Simulation summary

When LiMoON in P63mc, no. 186 is calculated with GGA-PBE, the unit cell volume is 75.20 Å³ and the number of atoms in the cell is 8.
We ran MACE-MPA-0 (machine-learned potential) on KAgO in I4/mmm and found that its unit cell volume is 564.6 Å³ and its number of formula units Z is 8.
When In2BiSb in P-4m2, no. 115 is calculated with r²SCAN, the unit cell volume is 147.4 Å³, the number of atoms in the cell is 4 and the volume per atom is 36.85 Å³.
When Mg5TeSe2S2 in I-4m2, no. 119 is calculated with r²SCAN+rVV10, the unit cell volume is 517.2 Å³ and the number of formula units Z is 2.
When ordered Ge0.25Si0.75O2 in Immm, no. 71 is calculated with MACE-MPA-0 (machine-learned potential), the unit cell volume is 408.0 Å³ and the number of atoms in the cell is 48.
When Ti2NiCu in P4/mmm, no. 123 is calculated with GGA-PBE, the unit cell volume is 55.94 Å³ and the number of formula units Z is 1.
When Th2IrGe4 in Amm2 is calculated with r²SCAN, the unit cell volume (14 atoms) is 303.2 Å³.
We ran GGA-PBE on InAlAsBi in P3m1, no. 156 and found that its unit cell volume (Z = 1) is 125.3 Å³.
We ran r²SCAN+rVV10 on Cs2InAlF6 in Fm-3m, no. 225 and found that its unit cell volume is 714.0 Å³ and its number of formula units Z is 4.
When LaRu2GeSi in I4mm, no. 107 is calculated with AM05, the unit cell volume (Z = 2) is 177.8 Å³.
We ran MACE-MPA-0 (machine-learned potential) on Ba2SrReO6 in I4/m, no. 87 and found that its unit cell volume is 325.5 Å³ and its number of atoms in the cell is 20.
When carbon (C) in R-3m, no. 166 is calculated with rev-vdW-DF2, the unit cell volume (hexagonal axes, 12 atoms) is 107.9 Å³.
We ran WC on NiSn in P63/mmc, no. 194 and found that its unit cell volume (Z = 2) is 67.13 Å³ and its volume per atom is 16.78 Å³.
We ran GGA-PBE on B2 AlRu in Pm-3m, no. 221 and found that its unit cell volume (Z = 1) is 27.21 Å³.
When Ba2(C3O3N3)(OCN) in P-1, no. 2 is calculated with r²SCAN, the unit cell volume is 385.0 Å³ and the number of atoms in the cell is 28.
When B2PAs in R3m, no. 160 is calculated with GGA-PBEsol, the unit cell volume (hexagonal axes, Z = 3) is 150.9 Å³.
When Lu2Ni3B6 in Cmmm, no. 65 is calculated with r²SCAN, the unit cell volume is 221.1 Å³ and the number of atoms in the cell is 22.
We ran GGA-PBEsol on HfNb2Pd15Si3 in Cmmm, no. 65 and found that its unit cell volume is 634.2 Å³ and its number of formula units Z is 2.
We ran r²SCAN on MgZn(CN2)2 in I212121 and found that its unit cell volume is 430.1 Å³, its number of atoms in the cell is 32 and its volume per atom is 13.44 Å³.
When Mn2ZnAl in P4/mmm, no. 123 is calculated with GGA-PBE, the unit cell volume is 53.30 Å³ and the number of atoms in the cell is 4.
We ran rSCAN on Cu3SbS4 in I-43m, no. 217 and found that its unit cell volume (Z = 2) is 286.9 Å³.
We ran r²SCAN+rVV10 on ThMn2 in P6/mmm, no. 191 and found that its unit cell volume (3 atoms) is 65.13 Å³ and its volume per atom is 21.71 Å³.
When ReRuSiP in Pmc21, no. 26 is calculated with r²SCAN, the unit cell volume is 108.8 Å³, the number of formula units Z is 2 and the volume per atom is 13.60 Å³.
When Gd3Co7Ir2B6 in Cmmm is calculated with r²SCAN, the unit cell volume (36 atoms) is 413.3 Å³.
When Sc6Ga2CO in Fm-3m is calculated with r²SCAN, the unit cell volume (Z = 4) is 681.2 Å³.
We ran r²SCAN+rVV10 on BiNb2O7 in P-1, no. 2 and found that its unit cell volume is 251.2 Å³ and its number of atoms in the cell is 20.
We ran PET-OMat-S+D3(BJ) (machine-learned potential) on HInO2 in Pmn21, no. 31 and found that its unit cell volume is 81.76 Å³ and its number of formula units Z is 2.
When SrLaSe2F in P4/nmm, no. 129 is calculated with r²SCAN+rVV10, the unit cell volume (10 atoms) is 262.6 Å³.
When NbAl2Mn3 in P4/mmm, no. 123 is calculated with HSE, the unit cell volume is 96.28 Å³ and the number of formula units Z is 1.
When CaAg2Se2 in P-3m1, no. 164 is calculated with r²SCAN, the unit cell volume (Z = 1) is 115.8 Å³.
We ran HSE on Ta2CrZn in P4/mmm and found that its unit cell volume is 61.37 Å³ and its number of formula units Z is 1.
We ran r²SCAN on KNaGdNbO5 in P4/nmm, no. 129 and found that its unit cell volume (18 atoms) is 263.2 Å³ and its volume per atom is 14.62 Å³.